According to PBEsol, harmonic, PrRuGe (space group P4/nmm, No. 129) has a top of the phonon spectrum by PBEsol of 259 cm⁻¹, a most imaginary phonon (negative, or 0 if there is none) by PBEsol of 0 cm⁻¹, a lowest optical phonon at Γ (negative if imaginary) by PBEsol of 99 cm⁻¹, a mean frequency of Ge's vibrations by PBEsol of 182 cm⁻¹, a root-mean-square displacement of Ge along one axis at 298 K by PBEsol of 0.083 Å and a root-mean-square displacement of Ge along one axis at 0 K by PBEsol of 0.0396 Å.
At the GW (G0W0 from LDA) level, fluorite-type SrCl2 (space group Fm-3m) (at 4.5 GPa) (remark: doubtful: the step to a band edge, which was taken from another method's bands, may not hold here) shows a calculated band gap of 7.99 eV. Experiment gives SrCl2 (Fm-3m) at ambient pressure a band gap of 7.5 eV.
According to WC, LaB6 (space group Pm-3m, No. 221) (at a pressure of 5 GPa) has a calculated band gap of 0.00 eV.
According to DFT-PBEsol, ZrNbSi2 (space group R-3m, No. 166) has a volume of 17.7 Å³/atom.
According to LDA (VWN), ZrWSi (space group P3m1) has a density of states within about 0.2 eV of the Fermi level of 0.548 states/eV per atom and a mean Fermi velocity of 4.099 10⁵ m/s.
According to DFT-r2SCAN, Te_Bi^{0} in a sheet of BiSbTe3 (20 atoms per supercell) (remark: doubtful) has a work function of 4.71 eV.
At the PBE+D3 level, BiSb3Te6 (space group Cm, No. 8) shows a volume of 33.5 Å³/atom.
At the Boltzmann equation in PET-MAD (on a structure that the potential relaxed and DFT didn't) level, Bi2Sb2Si2Se3 (space group P-3m1, No. 164) (temperature: 300) shows a mean lattice thermal conductivity at 300 K by the Boltzmann equation in a learned potential of 6.30 W/(m K), a lattice thermal conductivity in its best direction at 300 K by the Boltzmann equation in a learned potential of 9.30 W/(m K), a lattice thermal conductivity in its worst direction at 300 K by the Boltzmann equation in a learned potential of 0.30 W/(m K), a ratio of the best direction's lattice thermal conductivity to the worst's at 300 K by the Boltzmann equation in a learned potential of 28.86, a mean lattice thermal conductivity with one isotope of each element at 300 K by the Boltzmann equation in a learned potential of 6.80 W/(m K) and a mean width of the phonons, as a share of their frequency, at 300 K by the Boltzmann equation in a learned potential of 2.5 %.